Computed values

HSE06 hybrid DFT run on zircon-type HfSiO4, substitutional Y on the Hf site paired with substitutional F on the O site (remark: the host may rearrange around F_O–Y_Hf(-2)) finished: metastable (1-/2-) level relative to the valence band maximum = 5.00 eV, metastable (1-/2-) level's depth below the conduction band minimum = 2.24 eV
r²SCAN+rVV10 run on Th3CeCa4As8 (R-3m) finished: atomic volume = 27 Å^3/atom
HSE06 hybrid DFT run on AlZnAsSe (Pmm2) finished: atomic volume = 23 Å^3/atom
EAM (force field) run on FePt2Ni (I-4m2), (100) surface, 7.4 Å film finished: E_surf = 2.5 J/m2
r²SCAN+rVV10 run on C5H5BF4KNO (Pbcm) finished: formation energy = -1.1 eV atom⁻¹
r²SCAN+U run on MnMgP2O7 (P-1) finished: T_N = 4.9 K, magnetic ordering temperature in the mean-field approximation = 10 K, paramagnetic Curie temperature θ_p = -3.9 K, magnon band width = 1.4 meV, speed of the fastest magnons = 0.51 km s⁻¹, magnon velocity (minimum) = 0.10 km s⁻¹
r²SCAN with HSE06 band edges run on paracelsian-type Ga2SrSi2O8, substitutional Al on the Si site, Wyckoff 4e, fractional coordinates (0.06, 0.08, 0.74), defect formation energy minimized over allowed chemical potentials (remark: further charges may be stable) finished: formation energy (E_F = E_g/2) = 0.94 eV
r2SCAN meta-GGA run on Sc5Sb3 (P63/mcm) finished: atomic volume = 23 Å^3/atom
r2SCAN meta-GGA run on PtIr2 (I4/mmm) finished: atomic volume = 15 Å^3/atom
DFT (PBEsol) run on InTiZr2 (P4/mmm), neutral In vacancy, 32 atoms per supercell finished: DOS within ~0.4 eV of E_F = 1.152 states/eV per atom
OFR2 run on filled skutterudite Ru4PrP12 finished: shear modulus of a randomly oriented polycrystal = 106 GPa, isotropic Young's modulus = 264 GPa, Poisson coefficient ν in the isotropic approximation = 0.245, elastic stiffness coefficient c11 = 312 GPa, elastic stiffness coefficient c12 = 102 GPa, elastic stiffness coefficient c13 = 102 GPa
r2SCAN meta-GGA run on Ca2Ir2P (C2/c) finished: interband ε_2 at 3 eV = 10, interband ε_2 at 5 eV = 6.8
r²SCAN with HSE06 band edges run on YSc3O6 (P21/m), O vacancy, site 2e at 0.47 0.25 0.1, in the growth that favours it most (remark: further charges may be stable) finished: formation energy at the VBM for charge state +2 = -7.01 eV, formation energy at the VBM for charge state +1 = -3.71 eV, formation energy at the VBM for charge state 0 = 0.20 eV
BLYP run on ZrNa2F6 (P-62m) (remark: doubtful) finished: conduction-band effective mass = 2.01 m_e
r2SCAN meta-GGA run on Cu4Ni5 (I4/mmm) finished: Curie temperature = 217 K, magnetic ordering temperature in the mean-field approximation = 327 K, paramagnetic Curie temperature θ_p = 327 K, magnon band width = 585 meV
r2SCAN meta-GGA run on BaGeF6 (R-3m) finished: abs(C_Q) for Ge = 5.19 MHz, highest-frequency Ge NQR line = 0.865 MHz, EFG V_zz (F) = 13.4 ×10²¹ V/m², η of the EFG at F = 0.27
HSE06 + SOC run on beta-MoGe2 (I4/mmm) finished: carrier concentration n = p in the undoped material at 300 K = 4.7e+20 cm⁻³, carrier concentration n = p in the undoped material at 600 K = 5e+20 cm⁻³, carrier concentration n = p in the undoped material at 900 K = 5.5e+20 cm⁻³
r2SCAN meta-GGA run on Cr2ScGeS6 (R3) finished: abs(C_Q) for Ge = 4.18 MHz, highest-frequency Ge NQR line = 0.696 MHz
r2SCAN meta-GGA run on Fe3Al2 (Fdd2), (100) surface, 4.3 Å film (remark: doubtful: the cell's symmetry or starting geometry may have kept it from a lower structure) finished: DOS within ~0.2 eV of E_F = 0.857 states/eV per atom, spin polarization near the Fermi level = -44.27 %, maximum local spin moment = 2.780 μB
r2SCAN meta-GGA run on Eu2O2Te (I4/mmm) finished: Eu 5d projected DOS at the Fermi level (states/eV per Eu atom) = 0.083, Eu 4f projected DOS at the Fermi level (states/eV per Eu atom) = 1.84, O 2p projected DOS at the Fermi level (states/eV per O atom) = 0.14, Te 5s projected DOS at the Fermi level (states/eV per Te atom) = 0.010, Te 5p projected DOS at the Fermi level (states/eV per Te atom) = 0.93
HSE06 hybrid DFT run on YBiSn2O7 (Imma) finished: ε_inf = 4.47, n = 2.11, linear birefringence = 0.011, sub-gap reflectivity R = 0.128, α_el = 18.6 Å³ per formula unit
DFT (PBEsol) run on InZnPd4Sc2 (R-3m) finished: formation energy = -0.8 eV atom⁻¹
r²SCAN+rVV10 run on Bi3Sr2Ba3 (P63/mcm) finished: Bader partial charge averaged over Ba sites = 1.11 e, Bader partial charge averaged over Sr sites = 1.34 e, Bader partial charge averaged over Bi sites = -1.91 e
Stillinger-Weber (force field) run on Cd4HgSe5 (R3m) finished: lowest zone-centre optic mode frequency (negative when imaginary) = 35.13 cm⁻¹